crystal	space group	functional	highest Co on-site moment magnitude within atom-centered spheres [μ_B]	highest Ni on-site moment magnitude within atom-centered spheres [μ_B]	highest O on-site moment magnitude within atom-centered spheres [μ_B]
ZnNiCoO9P2	Pnma, No. 62	hybrid DFT (HSE06)	2.19	1.67	0.25